First-principles data

## PtCeRa₂O₆ [P6₃/mmc, #194]
r²SCAN+U results
cell volume V (Z = 4): 650.0 Å³
volume per atom: 16.25 Å³

## Al₆Fe₅ [I4/mmm, #139]
r2SCAN results
cell volume V (Z = 2): 283.1 Å³

## Nb2VC2 [P4/mbm]
HSE06 results
cell volume V (Z = 2): 109.3 Å³

## CoFeBi2O8 [Cmmm]
SevenNet-l3i5 (machine-learned potential) results
cell volume V: 300.3 Å³
number of atoms in the cell: 24

## MnGa2S4 [I-4]
r²SCANh results
cell volume V (Z = 2): 306.7 Å³

## GaInN₂ [P3m1, #156]
PET-OMAD-S (machine-learned potential) results
cell volume V: 53.73 Å³
number of formula units Z: 1

## Be₂YbSi₂ [I4/mmm, #139]
r2SCAN results
cell volume V: 143.6 Å³
number of formula units Z: 2

## manganese(IV) oxide (MnO₂) [Pnnm, #58]
rev-vdW-DF2 results
cell volume V (6 atoms): 55.25 Å³
volume per atom: 9.208 Å³

## Rh₂ZrSc [P4/mmm, #123]
r²SCAN+rVV10 results
cell volume V: 68.30 Å³
number of formula units Z: 1
volume per atom: 17.07 Å³

## NaCl-type lutetium monotelluride
r²SCAN+rVV10 results
cell volume V: 216.9 Å³
number of formula units Z: 4

## Co4NiPt4Cu [Cm]
PBEsol results
cell volume V: 252.7 Å³
number of formula units Z: 2

## Ru₂VSi [Fm3̄m, #225]
LDA results
remark: not the ground state
cell volume V (Z = 4): 198.1 Å³

## PdGe₂ [Pnnm, #58]
r²SCAN+rVV10 results
cell volume V (6 atoms): 104.4 Å³

## AlCu₂BS₄ [I4̄, #82]
r²SCAN+rVV10 results
cell volume V: 255.7 Å³
number of atoms in the cell: 16

## CoMoTaTi [F4̄3m, #216]
r2SCAN results
cell volume V: 237.2 Å³
number of formula units Z: 4

## Ga2TeSSe [Cc]
PBE results
cell volume V: 546.0 Å³
number of formula units Z: 4

## RbLiMoCl6 [C2]
r²SCAN+U+rVV10 results
cell volume V (18 atoms): 511.2 Å³

## ordered In₀.₄Al₀.₆As [C2, #5]
PBE results
cell volume V: 513.3 Å³
number of atoms in the cell: 20

## AuFe₄Cu₃O₈ [R3̄m, #166]
r²SCAN+U results
cell volume V (hexagonal axes, Z = 3): 560.6 Å³

## ordered SnS₀.₅Se₀.₅ [P4/mmm, #123]
PBE results
cell volume V: 106.0 Å³
number of atoms in the cell: 4
volume per atom: 26.49 Å³

## ReSc₂C₂ [C2/m, #12]
r²SCAN+rVV10 results
cell volume V (Z = 4): 276.6 Å³

## MoInF₆ [Imma, #74]
PBEsol results
cell volume V: 671.4 Å³
number of atoms in the cell: 32

## lithium aluminum ditelluride (LiAlTe₂) [P3m1, #156]
WC results
cell volume V: 104.5 Å³
number of formula units Z: 1

## tripotassium orthovanadate (K₃VO₄) [Pnma, #62]
r2SCAN results
cell volume V (Z = 4): 556.5 Å³

## Co₃Fe [Pmm2, #25]
EAM (force field) results
cell volume V: 44.72 Å³
number of atoms in the cell: 4

## Ti₂BiLiO₆ [P4/mmm, #123]
r2SCAN results
cell volume V: 114.9 Å³
number of formula units Z: 1

## Ga₄Ta₄Sc₃Hf [I4mm, #107]
r²SCAN+D3(BJ)-ATM results
cell volume V: 455.4 Å³
number of formula units Z: 2

## IrLiP₂ [P6₃/mmc, #194]
r2SCAN results
cell volume V: 110.5 Å³
number of formula units Z: 2

## Pd₆ZrCaSi₄ [P6/mmm, #191]
PBE results
cell volume V (12 atoms): 201.7 Å³

## CuCoRu₆ [Pm3̄, #200]
SevenNet-l3i5 (machine-learned potential) results
cell volume V: 107.5 Å³
number of formula units Z: 1
volume per atom: 13.44 Å³

## Al₂Ru₃Cu [P3̄m1, #164]
PET-OMat-S (machine-learned potential) results
cell volume V: 80.01 Å³
number of formula units Z: 1
volume per atom: 13.33 Å³

## Sr3Al2SnGe [Imm2]
vdW-DF3-opt2 results
cell volume V (14 atoms): 412.1 Å³